Simulation summary

| compound | symmetry | method | remark | net moment [μB/formula unit] |
|---|---|---|---|---|
| Na$_4$Ni$_3$F$_{12}$ | No. 148 | r²SCAN+U | the magnetic order is undecided | 4.00 |
| LiBaAgVSe$_4$ | No. 82 | r2SCAN | another spin order may be lower | 1.00 |
| CsLiCl$_2$ | No. 129 | r2SCAN | - | 0.00 |
| LaBiO$_2$Se | No. 107 | r2SCAN | - | 0.00 |
| SrFe$_5$P$_3$ | No. 63 | r2SCAN | - | 0.00 |
| Nd3YTi4O14 | R-3m | r2SCAN | 4f moments left out | 0.00 |
| BiSc$_3$Te$_2$ | No. 71 | r²SCAN+rVV10 | - | 0.00 |
| RuAg | P3m1 | HSE06 | another spin order may be lower | 0.51 |
| TaReSi | P-62m | r²SCAN+rVV10 | - | 0.00 |
| Zr$_2$Mn$_3$Ir | No. 166 | r2SCAN | - | 2.43 |
| La3Si6N11 | P4bm | r2SCAN | - | 0.00 |
| KCoO | No. 139 | r2SCAN | - | 2.00 |
| PuRh$_2$Si$_2$ | No. 139 | PBEsol+SOC | not the ground state | 4.77 |
| Hf$_2$MnIr | No. 225 | r2SCAN | - | 0.00 |
| Sr$_2$UNpS$_6$ | No. 14 | r²SCAN+rVV10 | - | 5.0 |
| Ca$_4$BiTe$_2$I | No. 65 | r²SCAN+rVV10 | - | 0.00 |
| CoIr$_2$S$_4$ | No. 227 | r2SCAN | - | 0.00 |
| CrMn$_3$P$_4$ | No. 6 | HSE06 | other calculations of this phase find no net moment | 7.27 |
| KMgN | No. 129 | HSE06 | - | 0.00 |
| Zr$_{19}$N$_{20}$ | No. 160 | r2SCAN | - | 0.00 |
| Ir2Au3 | P-3m1 | r2SCAN | - | 0.00 |
| ScNiH$_3$ | No. 63 | r2SCAN | the magnetic order is undecided | 0.68 |
| Ni$_8$RuSe$_8$ | No. 225 | r2SCAN | - | 0.54 |
| Sr$_5$Ru$_2$O$_9$ | No. 139 | r2SCAN | the magnetic order is undecided | 0.00 |